Calculated properties

## ordered Zr0.75Ti0.25Te3 [Cm]
rVV10 results
unit cell volume: 962.1 Å³
number of atoms in the cell: 32

## Ga2 N3 Sc1 [Pnma]
DFT (r2SCAN) results
cell volume: 278.9 Å³
number of atoms in the cell: 24